DFT results

r2SCAN meta-GGA gives Cr3FeN8 in #187 a calculated energy band gap of 0.00 eV.
HSE06 hybrid DFT predicts that La2S5U in #62 has a calculated Eg (direct) of 1.63 eV.
DFT (PBEsol) predicts that Ba2O9V3 in #4 ((001) plane strained biaxially by -0.5%) has a largest local spin magnetic moment μ_spin of 0.713 μB, a strain energy per atom of 0.286 meV/atom and a ⟨σ∥⟩ (tension positive) of -0.637 GPa.
r2SCAN+rVV10 with HSE06 band edges predicts that Cs vacancy in Cs3Tb2DyS6 in C2/m (site 4g at 0 0.33 0, in the growth that favours it most) (remark: further charges may be stable) has a formation energy (EF = Eg/2) of 0.00 eV.
r2SCAN+rVV10 gives C32H32N2O2 in #2 a C44 of 8.5 GPa, a C55 of 2.9 GPa, a C66 of 18.5 GPa, a C14 of -2.3 GPa, a C15 of 0.0 GPa and a C16 of 2.0 GPa.
r2SCAN+rVV10 gives CrTe4Ti in #10 (remark: metallic, and in good metals electrons carry most of the heat) a B/G of 2.48, a longitudinal acoustic velocity of 2.77 km/s, a transverse wave speed cT of 1.42 km/s, an average elastic wave velocity vm of 1.59 km/s, a Debye characteristic temperature of 157 K and a minimum lattice thermal conductivity of 0.34 W/(m·K).
r2SCAN+U predicts that Cr2MoO6 in P321 has a formation energy of -2.13 eV/atom.
r2SCAN meta-GGA predicts that O8Pd3Sr2 in #166 has a 1D u_rms(Sr) at 0 K of 0.038 Å, a 1D u_rms(Pd) at 0 K of 0.030 Å and a 1D u_rms(O) at 0 K of 0.053 Å.